Calculated properties

SrTiSi2O7 [C2] by r2SCAN meta-GGA -> distance to the next valence band 0.16 eV
SeS [C2] by r2SCAN with spin–orbit coupling -> undoped conductivity over relaxation time (best conducting, 900 K) 0.00048 ×10¹⁸ per Ω m s, undoped conductivity over relaxation time (second, 900 K) 0.00038 ×10¹⁸ per Ω m s, undoped conductivity over relaxation time (third, 900 K) 0.00018 ×10¹⁸ per Ω m s
Zr4SiC2P [P-6m2] by r2SCAN meta-GGA -> mean Bader basin volume (Zr) 13.0 Å³, mean Bader basin volume (Si) 24.4 Å³, mean Bader basin volume (C) 15.2 Å³, mean Bader basin volume (P) 21.7 Å³
ZrMoSi [Pnma], (210)-oriented surface by r2SCAN meta-GGA -> adsorption energy of whole NH3 in r2SCAN -1.18 eV
alpha-NbO2 [I4_1/a] by MACE-MPA-0 (machine-learned potential) -> energy of formation -2.6 eV/atom; vs experiment: formation enthalpy = -795 kJ/mol (298 K)
monoclinic TaS3 (10-2)/cubic RbCl (100) interface by r2SCAN+rVV10 (remark: this method failed a lab check: work of separation) -> work of separation 0.188 J/m²
Rh3Zn3Sb [R-3m] by r2SCAN meta-GGA -> electrons per atom (filled shells, Rh 4d) 8.7, band centre from the Fermi level (filled shells, Rh 4d) -2.87 eV, electrons per atom (filled shells, Zn 3d) 10, band centre from the Fermi level (filled shells, Zn 3d) -7.52 eV, electrons per atom (filled shells, Sb 5s) 1.5, band centre from the Fermi level (filled shells, Sb 5s) -11.00 eV
Ca2HfZrO6 [P2_1/c], V_{Ca} defect by r2SCAN with HSE06 band edges (remark: further charges may be stable) -> unpaired electrons (charge +3) 1, unpaired electrons (charge +2) 0.00, unpaired electrons (charge -1) 1, unpaired electrons (charge -2) 0.00
β-Ga2O3 [C2/m], +1% biaxial strain in the (001) plane by r2SCAN+D3(BJ)-ATM -> mean electronic relative permittivity 3.794, long-wavelength refractive index (mean over directions) 1.948; vs experiment: unstrained Ga2O3 (β, C2/m): electronic permittivity = 3.57, refractive index = 1.95 (at 589 nm)
Y6Ag5Sb [Immm] by r2SCAN meta-GGA -> mean Bader charge (Y) 1.59 e, mean Bader charge (Ag) -1.55 e, mean Bader charge (Sb) -1.81 e
Pb2MgReO6 [Fm-3m] by r2SCAN meta-GGA -> states at Fermi level with spin-orbit coupling 0.33 per eV per atom
La3Cu2Au [P-3m1] by r2SCAN meta-GGA -> nearest neighbours (La–Cu) 3.07 Å, nearest neighbours (La–Au) 3.21 Å